When Na2ZnSn2S6 [Fdd2] (at 300 K) is calculated with r²SCAN+rVV10, the frequency ω at which the normalized cumulative κL of 100 nm grains reaches 50% is 35 cm⁻¹ and the frequency ω at which the normalized cumulative κL of 100 nm grains reaches 90% is 177 cm⁻¹.